Simulation summary

* strontium indium sulfide [Cccm]: r²SCAN+rVV10 elastic tensor component C44 19.3 GPa, elastic tensor component C55 16.3 GPa, elastic tensor component C66 20.3 GPa
* Ti2TaIr [Ama2]: r²SCAN elastic tensor component C11 347 GPa, elastic tensor component C12 128 GPa, elastic tensor component C13 131 GPa, elastic tensor component C22 311 GPa, elastic tensor component C23 181 GPa, elastic tensor component C33 310 GPa
* C32H20Cu2Mo4N4O17 [P-1]: r²SCAN+rVV10 elastic tensor component C24 9.1 GPa, elastic tensor component C25 -4.4 GPa, elastic tensor component C26 -5.2 GPa, elastic tensor component C34 1.3 GPa, elastic tensor component C35 -4.9 GPa, elastic tensor component C36 -0.1 GPa
* ordered Cd0.25Zn0.75Se [Amm2]: r²SCAN+rVV10 and r²SCAN elastic tensor component C44 33.5 GPa, elastic tensor component C55 32.6 GPa, elastic tensor component C66 14.5 GPa
* SrNiZn2 [R3m]: r²SCAN elastic tensor component C11 128 GPa, elastic tensor component C12 58.9 GPa, elastic tensor component C13 20.1 GPa, elastic tensor component C33 89.1 GPa, elastic tensor component C44 10.9 GPa, elastic tensor component C14 1.0 GPa
* Fe2WO6 [Pnnm]: r²SCAN+U elastic tensor component C11 141 GPa, elastic tensor component C12 72.0 GPa, elastic tensor component C13 116 GPa, elastic tensor component C22 301 GPa, elastic tensor component C23 119 GPa, elastic tensor component C33 312 GPa
* CaIrVO6 [C2/c]: r²SCAN elastic tensor component C44 41.2 GPa, elastic tensor component C55 53.4 GPa, elastic tensor component C66 68.8 GPa, elastic tensor component C15 -25.9 GPa, elastic tensor component C25 8.2 GPa, elastic tensor component C35 6.3 GPa
* Cu2In2SiS6 [Cc]: r²SCAN elastic tensor component C44 25.1 GPa, elastic tensor component C55 30.6 GPa, elastic tensor component C66 24.7 GPa, elastic tensor component C15 -1.3 GPa, elastic tensor component C25 -1.8 GPa, elastic tensor component C35 6.0 GPa
* Sn4Te2SeS [P2/m]: r²SCAN+rVV10 elastic tensor component C46 21.8 GPa
* YTiO3F [C2/m]: r²SCAN elastic tensor component C44 58.2 GPa, elastic tensor component C55 33.0 GPa, elastic tensor component C66 34.4 GPa, elastic tensor component C15 -27.1 GPa, elastic tensor component C25 -11.2 GPa, elastic tensor component C35 -29.3 GPa
* Ti4MnCu3 [P4/mmm]: r²SCAN elastic tensor component C11 218 GPa, elastic tensor component C12 112 GPa, elastic tensor component C13 126 GPa, elastic tensor component C33 180 GPa, elastic tensor component C44 60.9 GPa, elastic tensor component C66 59.8 GPa
* Ca2Fe2Ge2C [C2/m]: r²SCAN elastic tensor component C44 61.9 GPa, elastic tensor component C55 51.9 GPa, elastic tensor component C66 51.5 GPa, elastic tensor component C15 9.1 GPa, elastic tensor component C25 9.4 GPa, elastic tensor component C35 -13.6 GPa
* C36 TiCr2 [P6_3/mmc]: r²SCAN elastic tensor component C11 327 GPa, elastic tensor component C12 157 GPa, elastic tensor component C13 155 GPa, elastic tensor component C33 321 GPa, elastic tensor component C44 66.2 GPa
* AlTi2O5 [Cmcm]: r²SCAN+U elastic tensor component C11 382 GPa, elastic tensor component C12 168 GPa, elastic tensor component C13 128 GPa, elastic tensor component C22 343 GPa, elastic tensor component C23 117 GPa, elastic tensor component C33 285 GPa
* Fe5NiAl6 [Cmmm]: r²SCAN elastic tensor component C11 210 GPa, elastic tensor component C12 102 GPa, elastic tensor component C13 120 GPa, elastic tensor component C22 216 GPa, elastic tensor component C23 113 GPa, elastic tensor component C33 159 GPa
* Bi25FeO39 [P1]: r²SCAN+U elastic tensor component C24 1.9 GPa, elastic tensor component C25 1.8 GPa, elastic tensor component C26 13.6 GPa, elastic tensor component C34 4.5 GPa, elastic tensor component C35 0.4 GPa, elastic tensor component C36 -6.1 GPa
* YSc3(BO3)4 [P-1]: r²SCAN elastic tensor component C11 326 GPa, elastic tensor component C12 91.6 GPa, elastic tensor component C13 151 GPa, elastic tensor component C22 237 GPa, elastic tensor component C23 127 GPa, elastic tensor component C33 260 GPa
* Sr4Cu2WMoO12 [P4/m]: r²SCAN elastic tensor component C16 2.9 GPa
* high-pressure cesium pentaborate: r²SCAN elastic tensor component C11 42.4 GPa, elastic tensor component C12 6.2 GPa, elastic tensor component C13 1.6 GPa, elastic tensor component C22 136 GPa, elastic tensor component C23 117 GPa, elastic tensor component C33 181 GPa
* MgNiGe [Pnma]: r²SCAN elastic tensor component C44 34.1 GPa, elastic tensor component C55 49.7 GPa, elastic tensor component C66 32.8 GPa
* La2NiInO6 [P2_1/c]: r²SCAN+U elastic tensor component C44 75.2 GPa, elastic tensor component C55 61.6 GPa, elastic tensor component C66 78.5 GPa, elastic tensor component C15 -21.5 GPa, elastic tensor component C25 5.4 GPa, elastic tensor component C35 -18.0 GPa
* BaAu8Zn4 [I4/mmm]: r²SCAN (remark: elastically unstable) elastic tensor component C11 150 GPa, elastic tensor component C12 93.0 GPa, elastic tensor component C13 75.9 GPa, elastic tensor component C33 156 GPa, elastic tensor component C44 -2.2 GPa, elastic tensor component C66 19.3 GPa
* C28H18Cl6 [P-1]: r²SCAN+rVV10 elastic tensor component C45 1.8 GPa, elastic tensor component C46 -1.4 GPa, elastic tensor component C56 2.1 GPa
* CaLa2PdO6 [P2_1/c]: r²SCAN elastic tensor component C46 5.8 GPa